Calculated properties

Co3TeO8 (space group R-3m) | r2SCAN+U+rVV10 | density 5.66 g/cm³
Ni3Mo2O8(TeO3) (space group C2/m) | r2SCAN | density 5.47 g/cm³ | energy above competing phases -6 meV/atom | cohesive energy 5.09 eV/atom
amorphous 57B2O3–43Al2O3 (mol%) | r2SCAN+rVV10 (remark: a learned potential made the glass) | density 2.465 g/cm³ | Young's modulus 82.033 GPa | mean coordination of the cations 3.721 | mean bond length 1.603 Å | formation energy -2.797 eV/atom
amorphous SiO1.063N0.624 | r2SCAN+rVV10 (remark: a learned potential made the glass) | density 2.62 g/cm³